Calculated properties

| Compound | Symmetry | Method | Result |
|---|---|---|---|
| InLiI | P1̄ | r2SCAN+rVV10 | unit cell volume 342.1 Å³; number of atoms in the cell 12; volume per atom 28.51 Å³ |
| Os₂W₃Ta₄ | C2/m | GGA-PBE | unit cell volume 298.4 Å³; number of formula units Z 2 |
| Pb₅Rh₃Cs | P6/mmm | r²SCAN | volume of the conventional unit cell 268.5 Å³; number of formula units Z 1; volume per atom 29.83 Å³ |
| NiNb₄Si | P4/mcc | GGA-PBEsol | cell volume 187.2 Å³; number of atoms in the cell 12 |